Simulation summary

- L12 LaSn3 (Pm-3m): PET-MAD-S 1.6 (machine-learned potential) volume of the unit cell 108.7 Å³, number of formula units Z 1
- lead mercury zinc telluride PbHg3ZnTe5 (R3m): r²SCAN+SOC volume of the unit cell (hexagonal axes, Z = 3) 1079 Å³, volume per atom 35.98 Å³
- yttrium copper antimonide YCuSb2 (P4/nmm): r2SCAN volume of the unit cell (Z = 2) 183.1 Å³
- TlBiCl2F2 (R-3m): r2SCAN volume of the unit cell (hexagonal axes) 430.6 Å³, number of atoms in the cell 18
- InGa3PSb2As (Pmm2): SevenNet-l3i5 (machine-learned potential) volume of the unit cell (8 atoms) 217.9 Å³
- Li2ScTaRh4 (R-3m): PBE volume of the unit cell (hexagonal axes, 24 atoms) 351.3 Å³, volume per atom 14.64 Å³
- Rh3Si2Te4 (P21/c): r²SCAN+rVV10 volume of the unit cell (Z = 2) 361.6 Å³
- Sr3(BO3)P (P6_3/mmc): r2SCAN volume of the unit cell 305.6 Å³, number of formula units Z 2
- 2H-CrS2 (P6_3/mmc): HSE06+D3 volume of the unit cell 96.20 Å³, number of atoms in the cell 6
- holmium hafnium germanide HoHfGe (P4/nmm): r2SCAN volume of the unit cell 134.6 Å³, number of atoms in the cell 6, volume per atom 22.44 Å³
- Y-Rh-Pt compound Y3Rh2Pt (P4/mmm): WC volume of the unit cell (6 atoms) 119.2 Å³, volume per atom 19.86 Å³
- La-Ni compound LaNi (Cmcm): r²SCAN+rVV10 volume of the unit cell 178.0 Å³, number of formula units Z 4